{"compound": "TaSe₅", "space_group": "Cmcm", "method": "r2SCAN+rVV10", "unit cell volume (24 atoms) [Å³]": 595.9}
{"compound": "Ga2Te3", "space_group": "P42/mnm", "method": "r2SCAN+rVV10", "unit cell volume (20 atoms) [Å³]": 637.2, "volume per atom [Å³]": 31.86}
{"compound": "CrCoB₈", "space_group": "P2₁2₁2", "method": "r2SCAN", "unit cell volume (20 atoms) [Å³]": 146.4}
{"compound": "Zn2InPS2", "space_group": "Cmc21", "method": "r2SCAN+rVV10", "unit cell volume [Å³]": 512.6, "number of formula units Z": 4}
{"compound": "TaZnIn₂", "space_group": "P4/mmm", "method": "PBEsol", "unit cell volume (Z = 1) [Å³]": 73.22}
{"compound": "ordered Ge₀.₅Si₂.₅N₄", "space_group": "Pm", "method": "PET-OMAD-S+D3(BJ) (machine-learned potential)", "unit cell volume [Å³]": 149.0, "number of atoms in the cell": 14}
{"compound": "NiSbF5", "space_group": "P-1", "method": "r2SCAN+U", "unit cell volume [Å³]": 195.6, "number of atoms in the cell": 14}
{"compound": "Cu", "method": "r2SCAN", "unit cell volume [Å³]": 46.23, "number of atoms in the cell": 4}
{"compound": "ScCu₃", "space_group": "P6₃/mmc", "method": "AM05", "unit cell volume [Å³]": 111.5, "number of formula units Z": 2}
{"compound": "PbGeSi₄", "space_group": "P3m1", "method": "r2SCAN", "unit cell volume (6 atoms) [Å³]": 140.4}
{"compound": "NbMo₂", "space_group": "P3̄m1", "method": "PBEsol", "unit cell volume [Å³]": 49.19, "number of atoms in the cell": 3}
{"compound": "Ga₄NP₃", "space_group": "P4̄m2", "method": "SevenNet-l3i5+D3(BJ) (machine-learned potential)", "unit cell volume (Z = 1) [Å³]": 140.6, "volume per atom [Å³]": 17.57}